| Formula | Space group | Case | Theory | Emission bandwidth at 300 K for electron capture by a center of charge 0 [eV] |
|---|---|---|---|---|
| Li6Ho(BO3)3 | P21/c | Be on B's site, site 4e at 0.41 0.64 0.34 | r²SCAN with HSE06 band edges | 0.85 |